Computed values

r2SCAN+U+rVV10 predicts that V3Br7Cl in P3m1 has an average Bader volume of V of 10.7 Å^3, an average Bader volume of Br of 32.4 Å^3 and an average Bader volume of Cl of 26.7 Å^3.

r2SCAN predicts that ZrHf2B2C2 in No. 160 has a rigidity modulus of 205 GPa and an E of 480 GPa.

SevenNet-0 (machine-learned potential) predicts that MgCd7S6Se2 in No. 156 has an incompressibility of 49 GPa.

SOGGA predicts that TaMoSeTe3 in No. 156 has an average DOS within approximately ±0.4 eV of the Fermi level of 0.488 states/eV per atom and a highest spin magnetic moment among all atomic sites of 0.027 μ_B.

HSE06 predicts that a defect pair of a lanthanum-for-hafnium substitution and an oxygen vacancy in m-hafnium(IV) oxide has an E(-1/-2) - E_VBM of 5.49 eV and an E_CBM - E(-1/-2) of 0.19 eV.

HSE06 gives a defect pair of an aluminum-for-yttrium substitution and a silicon-for-yttrium substitution in cubic yttrium sesquioxide (remark: the host may rearrange around Al_Y–Si_Y(+3)) an E(+3/+2) - E_VBM of 0.54 eV and an E_CBM - E(+3/+2) of 5.12 eV.

HSE06 gives Pb2Zn3P2O14Te2 in No. 14 a computed direct band gap of 4.41 eV, a computed E_gap with SO coupling of 4.07 eV and a computed SOC-corrected minimum direct gap of 4.24 eV.

r2SCAN predicts that ordered CuTe0.5S0.5 in No. 115 has an atomic volume of 20.6 Å^3/atom.

PBEsol gives Pt3Ni7 in Pmm2 (remark: without LO-TO splitting) a top zone-centre optical mode of 273 cm-1.

r2SCAN predicts that monoclinic gadolinium orthosilicate (100) (outermost layer O, subsurface Gd, O and SiO) has a local magnetic moment of the topmost Gd atoms of 6.81 μ_B.

r2SCAN gives Au2AlSn in R-3m an absorptive part of the interband relative permittivity at 0.5 eV of 78, an absorptive part of the interband relative permittivity at 0.75 eV of 56, an absorptive part of the interband relative permittivity at 1 eV of 45, an absorptive part of the interband relative permittivity at 1.25 eV of 37, an absorptive part of the interband relative permittivity at 1.5 eV of 32 and an absorptive part of the interband relative permittivity at 2 eV of 25.

HSE06 gives Al2Sr5As6 (110) in No. 55 (outermost layer a half-occupied layer of Sr, subsurface Al, from the bulk band edges) a surface electron affinity of 2.59 eV.

r2SCAN+rVV10 gives Cr(110) on Ta2O5(111) (B-type pentoxide structure) an equilibrium interface separation deq of 1.43 Å.

HSE06 gives BeGd2EuO5 in No. 14 a computed direct band gap of 2.75 eV.

r2SCAN predicts that Ti5B2Te in No. 140 has a total spin magnetic moment with spin-orbit coupling of 0.35 μB per formula unit.

r2SCAN predicts that Na4O2F6 in No. 2 has an energy separation between the two highest valence bands of 0.05 eV.

HSE06+SOC gives electrons in the conduction band of UK4O5 in No. 2 (remark: The electrons are so heavy that they may hop rather than move in bands, which the calculation assumes) a thermopower S with 1e+18 carriers/cm³ at 300 K of -746 μV K⁻¹, a thermopower S with 1e+19 carriers/cm³ at 300 K of -547 μV K⁻¹, a thermopower S with 1e+20 carriers/cm³ at 300 K of -347 μV K⁻¹ and a thermopower S with 1e+21 carriers/cm³ at 300 K of -136 μV K⁻¹.

PBEsol predicts that Fr2TlGaCl6 in Fm-3m (on the lattice of Fr2TlInCl6) has a lowest optical-branch frequency at the BZ center (negative for an imaginary mode) of 14.78 cm-1, an average electronic part of the relative permittivity of 3.453, a long-wavelength index of refraction (isotropic average) of 1.858 and a linear birefringence (e-ray index minus o-ray index) of 0.000.

r2SCAN+rVV10 predicts that Al3Sc (111)/Mo2B (101) (CuAl2 type) has an equilibrium interface separation deq of 1.79 Å.

r2SCAN+U shifted to the HSE06 gap predicts that Rb2NaFeF6 in Fm-3m has a long-wavelength limit of the optical refractive index n∞ of 1.48, an optical dielectric constant of 2.19, a refractive index at a wavelength of 589 nm of 1.49, an Abbe value of 63, a photon energy at which the direct absorption coefficient reaches 1 μm⁻¹ of 6.32 eV and a computed absorption threshold measured from the band-gap energy of 1.02 eV.

r2SCAN gives the (100) surface of K2MgGeSe4 in I-42m (11.9 Å film) a surface ionization potential of 6.04 eV.

r2SCAN gives Ga3Zn3Nb2 in No. 47 a 4d-projected local density of states at the Fermi level per eV per niobium atom of 0.78, a 3d-projected local density of states at the Fermi level per eV per zinc atom of 0.014, a 4s-projected local density of states at the Fermi level per eV per gallium atom of 0.029 and a 4p-projected local density of states at the Fermi level per eV per gallium atom of 0.16.

optB88-vdW gives MnLa3Sb in No. 99 (remark: without LO-TO splitting) a top zone-centre optical mode of 206 cm-1.

r2SCAN+rVV10 predicts that ZnInGaTe2Se2 in P1 (at 600 K) has an a-axis κph within one 100 nm crystallite of 1.3 W/mK, an intragrain lattice thermal conductivity along b for a grain size of 100 nm of 1.4 W/mK and a κL along c in a single 100 nm grain of 1.8 W/mK.

PBEsol gives Ni2GaS3 in Cc (wavelength: 633, thickness: 10) a minimum plasma energy over polarizations of 2.56 eV, a plasma frequency anisotropy ωp,mid/ωp,max along the principal axes of 0.98 and an avg. imaginary dielectric constant from band-to-band transitions (800–2500 nm) of 23.7.

OFR2 gives Fe2CoAlC in P4/mmm (at 3 GPa) a net magnetic moment μ of 0.40 Bohr magnetons per atom.

LDA gives C substituting for N in Ti2InN in R3m (1 in 7) (remark: doubtful: the average over energy may be far from the value at the Fermi level itself, and can even change the other way) an average DOS within approximately ±0.4 eV of the Fermi level of 0.534 states/eV per atom.

r2SCAN predicts that In3Cu2PdSc3 in No. 189 has a resistivity–mean free path product along the worst axis of 45.9 ×10⁻¹⁶ Ω m².

r2SCAN gives SnMgCaO4 in No. 74 (at T = 300 K) a κL of 7.9 W/mK, a kL (no isotope scattering) of 8.0 W/mK, a polycrystalline lattice thermal conductivity (100 nm grain size) of 5.4 W/mK, a thermal diffusivity due to phonons of 3.2 mm²/s, an isochoric volumetric heat capacity of 2.46 MJ/(m³ K) and an anharmonic phonon linewidth as a percentage of phonon frequency (weighted by heat capacity) of 2.0.

r2SCAN predicts that CsKNiC4N4 in No. 15 has an energy separation between the two highest valence bands of 0.01 eV.

r2SCAN+U+rVV10 predicts that Cs2MoI5Br in I4mm has a net magnetic moment μ of 0.00 Bohr magnetons per atom.

TM gives AlReV2 in No. 131 an average DOS within approximately ±0.2 eV of the Fermi level of 0.521 states/eV per atom.